First-principles data

1. La2YFe2RuSi6 (space group C2/m): PBEsol cell volume 420.9 Å³, number of formula units Z 2
2. FeCoB2 (space group Amm2): MACE-MPA-0 (machine-learned potential) cell volume (Z = 2) 62.43 Å³
3. Ca2ZnN2 (space group I4/mmm): optB88-vdW cell volume (Z = 2) 162.1 Å³
4. ThNbB₄ (space group Cmmm, #65): r2SCAN cell volume (24 atoms) 283.4 Å³, volume per atom 11.81 Å³
5. ZnCd₃Te₄ (space group P4̄3m, #215): Stillinger-Weber (force field) cell volume 260.1 Å³, number of formula units Z 1, volume per atom 32.52 Å³
6. WPt₂Ni₂ (space group C2/m, #12): mBEEF cell volume 129.9 Å³, number of atoms in the cell 10
7. MgScTiS₄ (space group Imma, #74): r2SCAN cell volume 582.1 Å³, number of formula units Z 4
8. Ta₂Os₃IrZn₂ (space group P4̄m2, #115): r2SCAN cell volume (8 atoms) 118.4 Å³
9. ordered Nb₀.₇₅Ta₀.₂₅ (space group Fmmm, #69): r2SCAN cell volume (32 atoms) 576.5 Å³
10. Hf₂CN (space group R3̄m, #166): PBEsol cell volume (hexagonal axes) 283.1 Å³, number of atoms in the cell 24
11. GeSi₂Se₆ (space group Fdd2, #43): r2SCAN+rVV10 cell volume (72 atoms) 2015 Å³
12. TaAs₂ (space group C2/m, #12): PBEsol cell volume (12 atoms) 212.4 Å³
13. ordered MnCoHf₀.₅Zr₀.₅Si₂ (space group C222, #21): r2SCAN+rVV10 cell volume (20 atoms) 270.6 Å³
14. Pt₂Au (space group I4/mmm, #139): EAM (force field) cell volume (Z = 2) 94.64 Å³
15. SnSi3Ge6 (space group Cm): HSE12 cell volume 458.5 Å³, number of atoms in the cell 20
16. La₃ThTi₂V₂O₁₂ (space group P1, #1): r2SCAN cell volume 248.4 Å³, number of formula units Z 1
17. Ag₅Cu (space group Amm2, #38): HSE06 cell volume (Z = 2) 203.2 Å³, volume per atom 16.93 Å³
18. La₂FeAlO₆ (space group C2/m, #12): MACE-MPA-0 (machine-learned potential) cell volume 237.3 Å³, number of atoms in the cell 20
19. CoInTeO₅ (space group P1, #1): r2SCAN+U+rVV10 cell volume 395.5 Å³, number of formula units Z 4
20. Ti₃Rh₂Pt (space group P4/mmm, #123): SOGGA11 cell volume 92.12 Å³, number of atoms in the cell 6, volume per atom 15.35 Å³
21. YN (space group F4̄3m, #216): r2SCAN cell volume 146.2 Å³, number of atoms in the cell 8, volume per atom 18.27 Å³
22. HfZrTiN₂ (space group Cm, #8): PBEsol cell volume 259.9 Å³, number of formula units Z 4
23. ZrCrMo₅P₄ (space group Amm2, #38): PBEsol cell volume 315.3 Å³, number of formula units Z 2
24. RuNi (space group Pm3̄m, #221): WC cell volume (2 atoms) 24.06 Å³, volume per atom 12.03 Å³